Simulation summary

1. Sr2ZnAl (Amm2), (001) face: r2SCAN meta-GGA adsorption energy of whole N2 in r2SCAN -1.60 eV
2. HoPt7 (Fm-3m), (111) surface: r2SCAN meta-GGA adsorption energy of whole N2 in r2SCAN -0.36 eV
3. LuCoSi (P4/nmm), (001) face: r2SCAN meta-GGA adsorption energy of whole N2 in r2SCAN -0.80 eV